Calculated properties

Task: estimate the HSE06+SOC result for electrons in BaAu2O4 (I41/a) (remark: The electrons are so heavy that they may hop rather than move in bands, which the calculation assumes).
Answer: absolute Seebeck coefficient S(T = 900 K) at doping level N = 1e+18 cm⁻³ -807 μV/K, absolute Seebeck coefficient S(T = 900 K) at doping level N = 1e+19 cm⁻³ -608 μV/K, absolute Seebeck coefficient S(T = 900 K) at doping level N = 1e+20 cm⁻³ -410 μV/K and absolute Seebeck coefficient S(T = 900 K) at doping level N = 1e+21 cm⁻³ -211 μV/K